r²SCAN predicts that MoRe4B3 (Cmcm) has a magnetic moment of 0.00 μB per formula unit.
r2SCAN+rVV10 predicts that cubic Rb<sub>2</sub>Sr<sub>2</sub>Te<sub>3</sub> (I2<sub>1</sub>3) has a total magnetic moment per formula unit of 0.00 μB.
LDA gives FePO (P21/c) (remark: another spin order may be lower) a total spin moment of 1.00 μB per formula unit.
r²SCAN predicts that tetragonal NaZrSb (P4/nmm) (remark: the magnetic order is undecided) has a magnetic moment of 0.37 μB/formula unit.
LDA predicts that Ni3TeO6 (R3) (remark: other calculations of this phase find no net moment) has a total magnetization per formula unit of 2.00 Bohr magnetons.
GGA-PBE gives tetragonal Cr<sub>2</sub>Co<sub>4</sub>GeTe (P4/mmm) a net moment of 9.99 μB/formula unit.
r2SCAN+rVV10 gives orthorhombic K<sub>2</sub>CaMgBi<sub>2</sub> (Pmc2<sub>1</sub>) a magnetic moment of 0.00 μB/formula unit.
r2SCAN+rVV10 predicts that monoclinic rhenium pentafluoride (ReF<sub>5</sub>) (C2/c) has a total magnetization per formula unit of 0.00 Bohr magnetons.